Computed values

r²SCAN predicts that MoMnPt6 (P4/mmm) has a Mo spin moment magnitude (with SOC) of 0.75 μB, a Mn spin moment magnitude (with SOC) of 4.21 μB and a total spin magnetic moment with spin-orbit coupling of 5.77 μB per formula unit.
r2SCAN+U predicts that Mg2CrSbO6 (P21/m) has a Cr spin moment magnitude (with SOC) of 2.45 μB and a total spin magnetic moment with spin-orbit coupling of 3.00 μB per formula unit.
r²SCAN gives CrAu14In (Amm2) a Cr spin moment magnitude (with SOC) of 3.85 μB and a total spin magnetic moment with spin-orbit coupling of 4.20 μB per formula unit.
r²SCAN gives Ba6PtIn2O (Fm-3m) an In spin moment magnitude (with SOC) of 0.32 μB and a total spin magnetic moment with spin-orbit coupling of 1.49 μB per formula unit.
r2SCAN+U+rVV10 predicts that roubaultite (Cu2U3O8(CO3)2(OH)2·4H2O) has a Cu spin moment magnitude (with SOC) of 0.75 μB and a total spin magnetic moment with spin-orbit coupling of 1.99 μB per formula unit.
r²SCAN predicts that Fe5NiPt4 (Pmmm) has a Ni spin moment magnitude (with SOC) of 0.85 μB, a Pt spin moment magnitude (with SOC) of 0.41 μB and a total spin magnetic moment with spin-orbit coupling of 17.99 μB per formula unit.
r²SCAN predicts that Co2RuIr9 (P4/mmm) has a Co spin moment magnitude (with SOC) of 2.00 μB.
r2SCAN+rVV10 predicts that Re2PCl13 (P21/m) has a Re spin moment magnitude (with SOC) of 1.31 μB.